Computed values

GdFeSi [P4/nmm, #129]
functional: DFT (r2SCAN)
field gradient Vzz (Gd): -3.18 ×10²¹ V/m²
field gradient's asymmetry (Gd): 0.00
quadrupole coupling size (Gd): 97.7 MHz
highest NQR line (Gd): 48.8 MHz
field gradient Vzz (Fe): -1.71 ×10²¹ V/m²
field gradient's asymmetry (Fe): 0.00